First-principles data

We ran DFT (r2SCAN) on dicobalt phosphide in Fm-3m (remark: metallic, and in good metals electrons carry most of the heat) and found that its B/G ratio is 1.95, its longitudinal elastic wave velocity (v_l) is 7.44 km/s, its transverse speed of sound is 4.10 km/s, its Debye-averaged speed of sound is 4.57 km/s, its Debye temperature θ_D is 610 K and its minimum lattice contribution to the thermal conductivity is 1.7 W/m-K.
When Ba2P7I in P2_1/m is calculated with r2SCAN+rVV10, the B/G ratio is 1.74, the longitudinal elastic wave velocity (v_l) is 3.88 km/s, the transverse speed of sound is 2.21 km/s, the Debye-averaged speed of sound is 2.46 km/s, the Debye temperature θ_D is 245 K and the minimum lattice contribution to the thermal conductivity is 0.52 W/m-K.
When Ti4Co2In5 in P2/m is calculated with DFT (r2SCAN) (remark: metallic, and in good metals electrons carry most of the heat), the B/G ratio is 1.59, the longitudinal elastic wave velocity (v_l) is 5.05 km/s, the transverse speed of sound is 2.95 km/s, the Debye-averaged speed of sound is 3.27 km/s, the Debye temperature θ_D is 372 K and the minimum lattice contribution to the thermal conductivity is 0.89 W/m-K.
We ran DFT (r2SCAN) on SnSrTeO6 in P-31c and found that its B/G ratio is 2.06, its longitudinal elastic wave velocity (v_l) is 5.49 km/s, its transverse speed of sound is 2.98 km/s, its Debye-averaged speed of sound is 3.32 km/s, its Debye temperature θ_D is 405 K and its minimum lattice contribution to the thermal conductivity is 1.1 W/m-K.
When Ca4SrS5 in C2/m is calculated with DFT (r2SCAN), the B/G ratio is 1.44, the longitudinal elastic wave velocity (v_l) is 6.34 km/s, the transverse speed of sound is 3.81 km/s, the Debye-averaged speed of sound is 4.21 km/s, the Debye temperature θ_D is 435 K and the minimum lattice contribution to the thermal conductivity is 0.93 W/m-K.
When BeZn2O3 in Imm2 is calculated with DFT (r2SCAN), the B/G ratio is 2.56, the longitudinal elastic wave velocity (v_l) is 6.97 km/s, the transverse speed of sound is 3.53 km/s, the Debye-averaged speed of sound is 3.96 km/s, the Debye temperature θ_D is 549 K and the minimum lattice contribution to the thermal conductivity is 1.7 W/m-K.